DFT results

formula & symmetry & functional & molar heat capacity C_p at 300 K using the PBEsol functional [J/(mol K)] & experiment \\
\hline
hexagonal Zr3Tc3Si2B & P-62m & PBEsol, quasi-harmonic to first order, at constant pressure & 202.5 & - \\
Y2RhB6 & Pmma & PBEsol, quasi-harmonic to first order, at constant pressure, with the electrons' part, if any & 158.4 & - \\
palladinite (palladous oxide) (PdO) & - & PBEsol, quasi-harmonic to first order, at constant pressure & 39.2 & heat capacity 31.4 J/(mol K) (298 K) \\
skutterudite nickel triphosphide (NiP3) & - & PBEsol, quasi-harmonic to first order, at constant pressure, with the electrons' part, if any & 86.4 & - \\
cubic LiHo2In & Fm-3m & PBEsol, quasi-harmonic to first order, at constant pressure & 98.0 & - \\
Sr2La2Sb3 & I-4 & PBEsol, quasi-harmonic to first order, at constant pressure, with the electrons' part, if any & 177.8 & - \\
hexagonal Hf5Si3N & P63/mcm & PBEsol, quasi-harmonic to first order, at constant pressure, with the electrons' part, if any & 203.4 & - \\
orthorhombic BeB2C2 & Pmmn & PBEsol, quasi-harmonic to first order, at constant pressure, with the electrons' part, if any & 57.0 & - \\
CsCl-type TmCd & Pm-3m & PBEsol, quasi-harmonic to first order, at constant pressure, with the electrons' part, if any & 51.2 & - \\
tetragonal ZrNi4Al8 & I4/mmm & PBEsol, quasi-harmonic to first order, at constant pressure, with the electrons' part, if any & 296 & - \\
cubic Ba4Ag3 & I-43d & PBEsol, quasi-harmonic to first order, at constant pressure, with the electrons' part, if any & 182.0 & - \\
trigonal barium metaniobate (BaNb2O6) & P-3 & PBEsol, quasi-harmonic to first order, at constant pressure, with the electrons' part, if any & 173.7 & - \\
orthorhombic MgPdGa & Pnma & PBEsol, quasi-harmonic to first order, at constant pressure, with the electrons' part, if any & 73.2 & - \\
cubic Nd4N3S & Pm-3m & PBEsol, quasi-harmonic to first order, at constant pressure, with the electrons' part, if any & 188.0 & - \\
Th5Pt2In4 & Pbam & PBEsol, quasi-harmonic to first order, at constant pressure, with the electrons' part, if any & 279 & - \\
CaBeF4 & I41/a & PBEsol, quasi-harmonic to first order, at constant pressure & 119.4 & - \\
tetragonal MgPd6BBi & P4/nmm & PBEsol, quasi-harmonic to first order, at constant pressure, with the electrons' part, if any & 215.1 & - \\
Y2ZnGe2 & P4/mbm & PBEsol, quasi-harmonic to first order, at constant pressure, with the electrons' part, if any & 123.5 & - \\
cubic Li2LaIn & Fm-3m & PBEsol, quasi-harmonic to first order, at constant pressure, with the electrons' part, if any & 94.4 & - \\
hexagonal Zr3Nb2Sn3B & P63/mcm & PBEsol, quasi-harmonic to first order, at constant pressure, with the electrons' part, if any & 208.8 & - \\
C15 HoAl2 & - & PBEsol, quasi-harmonic to first order, at constant pressure & 71.1 & - \\
orthorhombic LuMgCo2B8 & Amm2 & PBEsol, quasi-harmonic to first order, at constant pressure, with the electrons' part, if any & 199 & - \\
cubic Ac4Sn3 & I-43d & PBEsol, quasi-harmonic to first order, at constant pressure, with the electrons' part, if any & 176.4 & - \\
rhombohedral Ni4H5 & R-3m & PBEsol, quasi-harmonic to first order, at constant pressure, with the electrons' part, if any & 144.9 & - \\